Calculated properties

AlRh2Nb2Sb (space group I-42d, tetragonal) | PET-OMAD-S (machine-learned potential) | cell volume V (Z = 4): 440.8 Å³